Simulation summary

* ZnO (dopant: Li, doping density: 10^20.6/cm³, growth: 1300 °C at anion share 1): VASP (PBEsol with hybrid band edges) EF at 300 K 0.459 eV, log₁₀ solid solubility (cm⁻³) 21.19, dopant chemical potential relative to saturation -0.107 eV